Simulation summary

When cesium tin(IV) iodide [Fm-3m, no. 225] is calculated with HSE06, the computed Eg^dir is 0.77 eV. We ran r2SCAN on Sc2ZrNiAu2Al3 [Amm2, no. 38] and found that its colour parameter L* is 77, its CIELAB a* (+ red, − green) is 2, its color parameter b* is 0.00 and its CIELAB chroma C* is 2. When La2AuAl3 [P6_3/mmc, no. 194] is calculated with r2SCAN, the colour parameter L* is 81, the CIELAB a* (+ red, − green) is -1, the color parameter b* is 1 and the CIELAB chroma C* is 1. We ran PBEsol on CeAs5 [P2_1/m, no. 11] and found that its mean density of states in a window of roughly ±0.4 eV centred on EF is 1.593 states/eV per atom, its spin polarization ratio near the Fermi energy is 37.70 % and its highest spin magnetic moment among all atomic sites is 0.439 μB. We ran r2SCAN+U+rVV10 on Na6NiI8 [Fm-3m] and found that its computed Eg^dir is 2.25 eV and its computed band-gap energy (incl. SOC) is 1.99 eV. We ran M05-2X on SrCaAg2P2 [P-3m1] and found that its computed energy gap is 2.95 eV. We ran r2SCAN+U on BaYMn2O5 [P4/nmm, no. 129] and found that its modulus of rigidity is 71.6 GPa, its Young's modulus E is 183 GPa, its Poisson's coefficient ν is 0.27, its crystallographic density Dx is 5.86 g/cm³, its bulk modulus under hydrostatic loading is 127 GPa and its universal anisotropy index (5G_V/GR + KV/KR − 6) is 0.75. We ran G0W0 with spin-orbit coupling on Sr3(BO3)2 [R-3c] and found that its computed energy gap is 7.38 eV. We ran r2SCAN+U on CsCuNiF5 [Imma, no. 74] and found that its V/N is 15.5 Å³/atom. We ran r2SCAN on the (110) surface of HgPb3 [Pm-3m] and found that its surface energy σ is 0.38 J/m². We ran r2SCAN on CrMnP [P-62m, no. 189] and found that its V/N is 13.6 Å³/atom. When YAg(100) grown on FeP2(010), coincidence cell 4 is calculated with r2SCAN+rVV10, the minimum atom–atom distance between film and substrate is 2.62 Å and the interfacial dipole energy is -1.97 eV. When Cs2Au2TiTe4 [C222, no. 21] is calculated with r2SCAN+rVV10, the me* is 0.74 mₑ. We ran PBEsol on ZrZnCoAl [F-43m, no. 216] and found that its minimum optical phonon frequency ω_min at the Γ point (imaginary modes negative) is 129.5 cm-1. When BaAl2SiS6 [P1] is calculated with r2SCAN, the peak center of the strongest Raman line is 324 cm-1, the percent of the area under the Raman spectrum due to the strongest band is 36, the Raman scattering efficiency S of the strongest mode is 410 ×10⁻⁹ per cm per sr, the Raman scattering efficiency dS/dΩ summed over all modes is 1100 ×10⁻⁹ per cm per sr and the average electronic contribution to the dielectric constant is 4.65. We ran r2SCAN on the (111) surface of Cs4Sb2IBrCl10 [Cmmm] and found that its surface energy σ is 0.11 J/m². When Co5AlSi2 [Immm, no. 71] is calculated with r2SCAN, the E_hull (compound itself excluded from the hull) is 32 meV atom⁻¹ and the electronic DOS g(EF) is 0.43 per eV per atom. When Ga5P2AsSb2 [Imm2] is calculated with MACE-MPA-0 (machine-learned potential), the Debye temperature from elastic constants is 291.8 K. We ran r2SCAN on Ti7MoN8 [Cmmm, no. 65] and found that its E_hull (compound itself excluded from the hull) is 30 meV atom⁻¹ and its electronic DOS g(EF) is 0.38 per eV per atom. When Cu3Ti4O12 [Im-3, no. 204] is calculated with r2SCAN, the absorptive part ε2 of the interband dielectric function averaged from 800 to 2500 nm is 1.0. We ran HSE06 on MgBe3Se4 [P-43m] and found that its me* is 0.39 mₑ. When TbBi2O4I [P4/mmm, no. 123] is calculated with r2SCAN, the maximum phonon frequency is 562 cm-1, the DOS-weighted average phonon frequency ωav is 244 cm-1, the first-moment Debye temperature is 468 K, the width of the widest forbidden frequency range between phonon bands is 0 cm-1, the zero-point energy (ZPE) is 45.3 meV atom⁻¹ and the specific heat at constant volume at 298 K is 0.224 J g⁻¹ K⁻¹. When an Ag antisite on the Mg site (AgMg) in AgMg2GaS4 [I-42m, no. 121] is calculated with r2SCAN with HSE06 band edges, the charge-state transition level (+1/0) referenced to the VBM is 0.45 eV, the charge-state transition level (+1/0) under the CBM is 2.82 eV, the charge-state transition level (0/−1) referenced to the VBM is 1.14 eV and the charge-state transition level (0/−1) under the CBM is 2.13 eV. When Pd2AgSn [Fm-3m, no. 225] is calculated with r2SCAN, the first-neighbor distance r(Pd–Ag) is 2.79 Å and the first-neighbor distance r(Pd–Sn) is 2.79 Å. When LuMg(100) grown on InI(010) is calculated with r2SCAN+rVV10 (remark: this method failed a lab check: work of separation), the work of separation W_sep is 1.53 J/m². We ran r2SCAN on Ti10CuSn6 [P-31m, no. 162] and found that its Ti 3d contribution to N(EF) in states per eV per Ti atom is 1.03, its Cu 3d contribution to N(EF) in states per eV per Cu atom is 0.11, its Sn 5s contribution to N(EF) in states per eV per Sn atom is 0.006 and its Sn 5p contribution to N(EF) in states per eV per Sn atom is 0.079. When Cu2TeSe [R3m] is calculated with r2SCAN, the ρλ figure of merit along the worst transport axis is 11.7 ×10⁻¹⁶ Ω m². We ran r2SCAN on the (010) Sc4ZrN5 surface [Immm, no. 71] and found that its r2SCAN molecular adsorption energy of NH3 is -0.67 eV. When Rb2VI5 [Cm] is calculated with HSE06, the computed Eg^dir is 1.90 eV and the computed band-gap energy (incl. SOC) is 1.84 eV. When C14H16B2FeO4 [C2/m] is calculated with r2SCAN+rVV10 shifted to the HSE06 gap, the threshold energy for direct absorption of 1 per micrometer is 5.84 eV, the computed absorption onset relative to the band gap is 1.10 eV, the threshold energy for direct absorption of 10 per micrometer is 5.90 eV, the direct absorption coefficient at 589 nm is 0.00 per μm and the photovoltaic efficiency limit of a 0.5 μm film from direct optical transitions is 0.0 %. When the (101) surface of HoPd2Ge2 [I4/mmm] (ending in Ho over Pd and, on the other side, ending in Pd over Ge) is calculated with r2SCAN, the mean surface energy γ is 1.33 J/m² and the tensile surface stress averaged over both faces and all in-plane directions is 0.9 N/m. When Ca2NbN3 [Cmce] is calculated with HSE06, the computed energy gap is 2.80 eV.